compound; symmetry; functional; elastic constant (C46) [GPa]
Ba₂Bi₄In₂Mg; C2/m; r2SCAN+rVV10; 5.1